Computed values

formula & space group & method & result \\
\hline
Zr3NbN4 & Imma & MACE-MPA-0 (machine-learned potential) & volume of the unit cell (32 atoms) 382.5 Å³ \\
rhombohedral LuSbO3 & R3m, no. 160 & PBEsol+D3(BJ) & volume of the unit cell (hexagonal axes, Z = 3) 240.6 Å³ \\
hexagonal GdCsO2 & P63/mmc, no. 194 & hybrid DFT (HSE06) & volume of the unit cell (8 atoms) 152.7 Å³; volume per atom 19.09 Å³ \\
hexagonal CdBaGe & P63/mmc, no. 194 & DFT (r2SCAN) & volume of the unit cell (Z = 2) 183.7 Å³; volume per atom 30.61 Å³ \\
orthorhombic MoNb & Cmme, no. 67 & vdW-DF & volume of the unit cell 139.1 Å³; number of atoms in the cell 8; volume per atom 17.39 Å³ \\
hexagonal ZrTiCGe & P-6m2, no. 187 & MACE-MPA-0 (machine-learned potential) & volume of the unit cell (8 atoms) 119.5 Å³ \\
monoclinic V2NbTaO10 & Pm, no. 6 & CHGNet 0.3.0 (machine-learned potential) & volume of the unit cell 190.1 Å³; number of formula units Z 1 \\
MgAg2SiSe4 & Pmn21 & hybrid DFT (HSE06) & volume of the unit cell 405.4 Å³; number of atoms in the cell 16 \\
CoIn4 & Pm-3m & LAK & volume of the unit cell 131.9 Å³; number of atoms in the cell 5 \\
SnSi4C3Ge2 & P3m1 & DFT (PBEsol) & volume of the unit cell 153.1 Å³; number of formula units Z 1 \\
tetragonal BiCa4Se2I & I4/mmm, no. 139 & r2SCAN+D4+SOC & volume of the unit cell (16 atoms) 477.2 Å³; volume per atom 29.83 Å³ \\
hexagonal BP & P63/mmc, no. 194 & PET-OMat-S (machine-learned potential) & volume of the unit cell (4 atoms) 41.50 Å³; volume per atom 10.37 Å³ \\
wolframite-type ScTaO4 & P2/c & DFT (r2SCAN) & volume of the unit cell 139.7 Å³; number of atoms in the cell 12 \\
trigonal Zr4Si2CN & P-3m1, no. 164 & optB86b-vdW & volume of the unit cell 125.8 Å³; number of atoms in the cell 8 \\
tetragonal GaAg2SrSi & I4mm, no. 107 & SevenNet-0 (machine-learned potential) & volume of the unit cell (Z = 2) 216.2 Å³ \\
spinel Al2HgS4 & - & DFT-LDA & volume of the unit cell 1066 Å³; number of atoms in the cell 56 \\
hexagonal ScAs & P63/mmc, no. 194 & revTPSS & volume of the unit cell (4 atoms) 83.55 Å³ \\
orthorhombic Ni4GeSi3 & Pmm2, no. 25 & WC & volume of the unit cell 94.39 Å³; number of formula units Z 1; volume per atom 11.80 Å³ \\
tetragonal TaAlSr2O6 & P4/mmm, no. 123 & SevenNet-l3i5 (machine-learned potential) & volume of the unit cell 123.9 Å³; number of formula units Z 1; volume per atom 12.39 Å³ \\
LaCo2Ge2 & I4/mmm & MACE-MPA-0 (machine-learned potential) & volume of the unit cell (10 atoms) 172.4 Å³ \\
tetragonal Au2Nb3 & I4/mmm, no. 139 & PET-OMAD-S (machine-learned potential) & volume of the unit cell 172.4 Å³; number of atoms in the cell 10 \\
tetragonal PbS2 & I4/mcm, no. 140 & r2SCAN+rVV10 & volume of the unit cell (12 atoms) 280.9 Å³; volume per atom 23.41 Å³ \\
trigonal Sn4Rh & P3121, no. 152 & DFT (r2SCAN) & volume of the unit cell 349.8 Å³; number of formula units Z 3; volume per atom 23.32 Å³ \\
tetragonal Ag2RuSc3 & P4/mmm, no. 123 & DFT (PBEsol) & volume of the unit cell 108.8 Å³; number of formula units Z 1; volume per atom 18.14 Å³ \\